DFT results

K2SrCd2S4 [C2/m] | PBEsol | volume of the conventional unit cell (Z = 2): 480.7 Å³
TiO2 [P3121] | PBEsol | volume of the conventional unit cell (Z = 3): 176.9 Å³
1T-MnO2 [P-3m1] | PBE+D3(BJ) | volume of the conventional unit cell: 32.75 Å³ | number of formula units Z: 1
VS [P-6m2] | PBEsol | volume of the conventional unit cell (2 atoms): 25.71 Å³